## stannite Cu2ZnGeS4 [I-42m], excess electron self-trapped as a small polaron
DFT (r2SCAN) results
remark: no self-trapped carrier was found
trapping energy: 0.00 eV

## GaAlP2 [P-4m2], self-trapped hole
DFT (r2SCAN) results
remark: no self-trapped carrier was found
trapping energy: 0.00 eV

## Ba3(BO3)As [P63/mmc], excess electron self-trapped as a small polaron
DFT (r2SCAN) results
remark: no self-trapped carrier was found
trapping energy: 0.00 eV

## BaSnF4 [P4/nmm], self-trapped electron
r²SCAN+rVV10 results
trapping energy: 0.48 eV
level below conduction band: 1.93 eV
distortion energy: 1.45 eV
hopping barrier: 0.09 eV

## Ag3PSe4 [Pmn21], self-trapped electron
DFT (r2SCAN) results
remark: no self-trapped carrier was found
trapping energy: 0.00 eV

## Mg5(BO3)3F [Pnma], excess electron self-trapped as a small polaron
DFT (r2SCAN) results
trapping energy: 0.73 eV
level below conduction band: 3.52 eV
distortion energy: 2.79 eV
hopping barrier: 0.73 eV

## Mg4Se3S [Pmn21], self-trapped hole
r²SCAN+rVV10 results
trapping energy: 0.28 eV
level above valence band: 1.62 eV
distortion energy: 1.34 eV
hopping barrier: 0.28 eV

## orthorhombic SiAs2, excess electron self-trapped as a small polaron
r²SCAN+rVV10 results
remark: no self-trapped carrier was found
trapping energy: 0.00 eV

## Hf7ZrO16 [P1], excess electron self-trapped as a small polaron
DFT (r2SCAN) results
trapping energy: 0.57 eV
level below conduction band: 1.48 eV
distortion energy: 0.91 eV

## Al2Si2O7 [C2/c], self-trapped hole
DFT (r2SCAN) results
trapping energy: 0.95 eV
level above valence band: 2.47 eV
distortion energy: 1.52 eV
hopping barrier: 0.48 eV

## CaSnO3 [Pnma], self-trapped electron
DFT (r2SCAN) results
remark: no self-trapped carrier was found
trapping energy: 0.00 eV

## kappa-Al2O3, hole trapped by its own lattice distortion
DFT (r2SCAN) results
trapping energy: 1.28 eV
level above valence band: 2.84 eV
distortion energy: 1.56 eV
hopping barrier: 0.43 eV